Simulation summary

compound	symmetry	functional	result
tetragonal BaSr2CaMg4Co4Ga8	I4/mmm	MACE-MPA-0 (machine-learned potential)	volume of the unit cell 851.4 Å³; number of formula units Z 2
orthorhombic InAl2SbAs2	Immm	LDA	volume of the unit cell 253.3 Å³; number of atoms in the cell 12
orthorhombic Li2ZnGeS4	Fmm2	PET-MAD-S 1.6 (machine-learned potential)	volume of the unit cell 631.7 Å³; number of atoms in the cell 32
tetragonal Ce2OBr	I-4m2	r2SCAN+rVV10	volume of the unit cell (8 atoms) 195.0 Å³
WFe2Pt3	P4/mmm	r2SCAN	volume of the unit cell 86.16 Å³; number of formula units Z 1
monoclinic Ge9Si7	Pm	PBEsol	volume of the unit cell 345.5 Å³; number of formula units Z 1
trigonal Th2PuO6	P-3m1	r2SCAN+U	volume of the unit cell 127.5 Å³; number of atoms in the cell 9; volume per atom 14.17 Å³
hawleyite (CdS)	-	PBEsol	volume of the unit cell (Z = 4) 198.4 Å³; volume per atom 24.80 Å³
rhombohedral AgTmS2	R-3m	PBEsol	volume of the unit cell (hexagonal axes) 236.4 Å³; number of atoms in the cell 12
triclinic CaGaAlSe3Te	P1	PBEsol	volume of the unit cell (7 atoms) 191.0 Å³
cubic Y4Sb2Te3	P-43m	PBE	volume of the unit cell 369.7 Å³; number of atoms in the cell 9
monoclinic Rb2PdS3	C2/c	optB86b-vdW	volume of the unit cell (24 atoms) 659.8 Å³
BaSr2FeO5	Immm	HSE06	volume of the unit cell (18 atoms) 266.1 Å³
BaCrNiAs2	I-4m2	PBEsol	volume of the unit cell (10 atoms) 198.2 Å³
tetragonal NaLi3Ca2Zr2F16	P-4	HSE06	volume of the unit cell 288.5 Å³; number of formula units Z 1
rhombohedral MgAlGeN3	R3m	r2SCAN	volume of the unit cell (hexagonal axes) 204.8 Å³; number of atoms in the cell 18; volume per atom 11.38 Å³
MnNpI6	P-31m	r2SCAN+U+rVV10	volume of the unit cell 325.2 Å³; number of atoms in the cell 8
tetragonal Cu3Hg2In3Te8	P-4	r2SCAN+rVV10	volume of the unit cell 495.7 Å³; number of formula units Z 1
triclinic Y3Ge2Si2	P-1	PET-OMAD-S (machine-learned potential)	volume of the unit cell (7 atoms) 144.5 Å³; volume per atom 20.64 Å³
monoclinic Hf2Zr4CN5	C2/m	PBEsol	volume of the unit cell 283.3 Å³; number of atoms in the cell 24; volume per atom 11.80 Å³
hexagonal ZrNb2N4	P63/mmc	r2SCAN	volume of the unit cell 153.2 Å³; number of formula units Z 2
CuVO3	C2/c	r2SCAN+U	volume of the unit cell 478.4 Å³; number of formula units Z 8; volume per atom 11.96 Å³
rhombohedral Li6UO6	R-3m	PBEsol	volume of the unit cell (hexagonal axes) 444.5 Å³; number of formula units Z 3
hexagonal GeSiO4	P-6m2	PET-OMAD-S (machine-learned potential)	volume of the unit cell 227.0 Å³; number of atoms in the cell 12